First-principles data

## Sb2Te3 (R-3m), free-standing 2D crystal, 1 layer
PET-OMAD-S+D3(BJ) (machine-learned potential) results
cleavage energy: 0.80 J/m2

## ordered SnS1.5Se0.5 (P21/m), free-standing 2D crystal, 1 layer
r²SCAN+D3(BJ) results
cleavage energy: 0.28 J/m2